Computed values

B1 lead monotelluride by DFT-PBEsol → computed band gap 0.6 eV; vs experiment: band gap = 0.3 eV (rock-salt)
Fr2TeI4Br2 (space group #139) by DFT-HSE06 → computed band gap 1.9 eV
K2BaSnS4 (space group Cm) by r²SCAN+rVV10 → computed band gap 2.8 eV; vs experiment: K2BaSnS4 (trigonal, R3c): band gap = 3.09 eV
GaBS3 (space group #9) by HSEsol → computed band gap 2.9 eV
Rb3BiS3 (space group #198) by HSEsol → computed band gap 3.4 eV
Y2AuAlTe5 (space group #156), +2.4% biaxial strain in the (10-10) plane, other dimensions held by rev-vdW-DF2 → computed band gap 0.0 eV
ammonium fluoride (NH4F) (space group #186) by r²SCAN+D3 → computed band gap 6.6 eV
TcClF3 (space group #118) by DFT-HSE06 → computed band gap 3.0 eV